{"compound": "2H delafossite silver aluminate", "method": "AFQMC on cohesion (against r2SCAN)", "correction by AFQMC to the cohesive energy [eV per atom]": -0.07}
{"compound": "tetragonal strontium stannate", "method": "AFQMC on cohesion (against r2SCAN)", "correction by AFQMC to the cohesive energy [eV per atom]": -0.01}
{"compound": "tetragonal BaZrO3 (barium zirconate)", "space_group": "I4/mcm", "method": "AFQMC on cohesion (against r2SCAN)", "correction by AFQMC to the cohesive energy [eV per atom]": 0.03}